Calculated properties

Task: estimate the r²SCAN result for Tl23Hg(P2O7)6 (P1).
Answer: volume of the conventional unit cell (Z = 2) 2663 Å³ and volume per atom 17.07 Å³

Q: What does r²SCAN give for cubic CdO (cadmium oxide) (No. 216)?
A: The volume of the conventional unit cell is 132.2 Å³ and the number of atoms in the cell is 8.

Task: estimate the vdW-DF2 result for hexagonal TiPdP (No. 189).
Answer: conventional cell volume (Z = 3) 142.1 Å³

Q: What does MACE-MPA-0 (machine-learned potential) give for trigonal MnFe2Co (No. 156)?
A: The conventional cell volume is 42.69 Å³ and the number of atoms in the cell is 4.

Q: What does PET-OMat-S+D3(BJ) (machine-learned potential) give for Mg4BiAsN6 (Cm)?
A: The conventional cell volume is 318.4 Å³ and the number of atoms in the cell is 24.

Task: estimate the HSE result for tetragonal SrLi2O2 (No. 141).
Answer: unit cell volume (20 atoms) 272.7 Å³

Task: estimate the GGA-PBEsol result for silicon-III.
Answer: volume of the conventional unit cell (16 atoms) 288.3 Å³ and volume per atom 18.02 Å³

Q: What does GGA-PBE give for trigonal Al2NP (No. 156)?
A: The unit cell volume is 61.79 Å³ and the number of formula units Z is 1.

Q: What does GGA-PBE give for trigonal CrMoN2 (No. 164) (remark: doubtful)?
A: The cell volume is 36.58 Å³, the number of formula units Z is 1 and the volume per atom is 9.145 Å³.

Q: What does r²SCAN give for tetragonal SnSiO4 (No. 91)?
A: The unit cell volume is 529.1 Å³ and the number of formula units Z is 4.

Q: What does r²SCAN give for monoclinic Pd8Bi2Sb (No. 12)?
A: The unit cell volume is 385.0 Å³ and the number of formula units Z is 2.

Task: estimate the r²SCAN result for orthorhombic LaIn (No. 63).
Answer: volume of the unit cell 266.6 Å³ and number of atoms in the cell 8

Q: What does HSE give for trigonal Rb2AgCrI6 (No. 164)?
A: The unit cell volume (10 atoms) is 419.4 Å³.

Q: What does HSEsol give for CaCu15ZnGa15Te32 (P1)?
A: The unit cell volume is 1738 Å³, the number of formula units Z is 1 and the volume per atom is 27.15 Å³.

Task: estimate the r²SCAN+rVV10 result for double perovskite strontium magnesium molybdate (No. 87).
Answer: cell volume V (Z = 2) 243.5 Å³

Task: estimate the r²SCAN result for tetragonal Ni2PtIn (No. 123).
Answer: unit cell volume (4 atoms) 55.80 Å³